Formula; Space group; Functional; Average distance from Sn to its 12 nearest neighbors [angstrom]
Fe10Ga5Sn; Immm; PBEsol; 2.666